Q: What does r2SCAN give for ZrThN$_2$S in P3m1, No. 156?
A: The unit-cell volume is 85.15 Å³ and the number of formula units Z is 1.

Task: estimate the HSE06 result for wurtz-stannite CdAg$_2$SiS$_4$.
Answer: unit-cell volume (16 atoms) 360.2 Å³ and volume per atom 22.51 Å³

Task: estimate the HSE06 result for Sn$_2$InPtBa in Imm2, No. 44.
Answer: unit-cell volume 269.6 Å³ and number of formula units Z 2

Task: estimate the PET-OMat-S (machine-learned potential) result for Hg$_8$S$_3$Se$_3$Te$_2$ in P3m1, No. 156.
Answer: unit-cell volume 493.7 Å³, number of formula units Z 1 and volume per atom 30.86 Å³

Q: What does r²SCAN+rVV10 give for Ni$_2$MnP$_2$ in Fmmm, No. 69?
A: The unit-cell volume is 252.2 Å³, the number of atoms in the cell is 20 and the volume per atom is 12.61 Å³.

Task: estimate the PBEsol result for CsRbTe in F-43m.
Answer: unit-cell volume 644.1 Å³ and number of formula units Z 4

Task: estimate the LDA result for Ag4Au4Ga2Sb in C2/m.
Answer: unit-cell volume 372.8 Å³, number of atoms in the cell 22 and volume per atom 16.94 Å³

Q: What does PBE+D3(BJ) give for Sb$_2$Te$_3$ in R-3m, No. 166?
A: The unit-cell volume (hexagonal axes) is 471.8 Å³ and the number of atoms in the cell is 15.

Task: estimate the SevenNet-0 (machine-learned potential) result for Al$_2$LaCsGe$_2$ in Pmm2, No. 25.
Answer: unit-cell volume (Z = 1) 163.7 Å³ and volume per atom 27.28 Å³

Q: What does PET-OMat-S (machine-learned potential) give for WZrTe$_8$ in P422, No. 89?
A: The unit-cell volume is 303.5 Å³, the number of formula units Z is 1 and the volume per atom is 30.35 Å³.

Q: What does r2SCAN give for cubic SnO$_2$ in Pa-3, No. 205?
A: The unit-cell volume (12 atoms) is 133.4 Å³ and the volume per atom is 11.11 Å³.

Q: What does r²SCAN+rVV10 give for NiIrWV in Pmmm, No. 47?
A: The unit-cell volume is 52.76 Å³ and the number of atoms in the cell is 4.